Computed values

We ran DFT (r2SCAN) on LiO₃Pa (Pmmn, no. 59) and found that its conventional cell volume (20 atoms) is 237.6 Å³.

When cubic PbZrO3 (Pm-3m) is calculated with DFT (PBE), the conventional cell volume (5 atoms) is 73.23 Å³ and the volume per atom is 14.65 Å³.

We ran DFT (r2SCAN) on N₂SbTh₂ (I4/mmm, no. 139) and found that its conventional cell volume (Z = 2) is 228.1 Å³.

When Al₂SeTe (R3m, no. 160) is calculated with PET-MAD-S 1.6+D3(BJ) (machine-learned potential), the conventional cell volume (hexagonal axes) is 334.9 Å³ and the number of formula units Z is 3.

We ran r²SCAN+D4 on GeSe (Cmc2₁, no. 36) and found that its conventional cell volume is 193.4 Å³, its number of atoms in the cell is 8 and its volume per atom is 24.18 Å³.

We ran hybrid DFT (HSE06) on Ca₃Ge₂Hg₂Sr (P-4m2, no. 115) and found that its conventional cell volume (8 atoms) is 214.9 Å³.

When CaNb₂O₆Sr (P4/mmm, no. 123) is calculated with SevenNet-0 (machine-learned potential), the conventional cell volume (10 atoms) is 134.7 Å³.

We ran DFT (PBEsol) on BRu (P-6m2, no. 187) and found that its conventional cell volume (2 atoms) is 19.87 Å³ and its volume per atom is 9.935 Å³.

We ran r²SCAN+D3(BJ) on BiCl₂ScSe₂ (Cm, no. 8) and found that its conventional cell volume (Z = 4) is 666.9 Å³.

When Al₂Li₂MgTe₅ (C222₁, no. 20) is calculated with DFT (r2SCAN), the conventional cell volume is 1235 Å³ and the number of formula units Z is 4.

When GeO2 (P63/mmc) is calculated with DFT (PBE), the conventional cell volume (12 atoms) is 264.1 Å³.

When Cr2FeCoAl8 (I4/mmm) is calculated with PET-OMat-S (machine-learned potential) (remark: not the ground state), the conventional cell volume (24 atoms) is 325.6 Å³.

When CuMoRh₂ (I4/mmm, no. 139) is calculated with DFT-LDA, the conventional cell volume (8 atoms) is 105.5 Å³ and the volume per atom is 13.18 Å³.

When Mg₄Pd₃Rh (Im-3m, no. 229) is calculated with DFT (r2SCAN), the conventional cell volume is 245.1 Å³ and the number of formula units Z is 2.

When PtS₂Se₂Sn (P-3m1, no. 164) is calculated with rev-vdW-DF2, the conventional cell volume (Z = 1) is 134.4 Å³ and the volume per atom is 22.40 Å³.

We ran r²SCAN+rVV10 on β-Cu₂HgI₄ (I-42m, no. 121) and found that its conventional cell volume (Z = 2) is 449.0 Å³.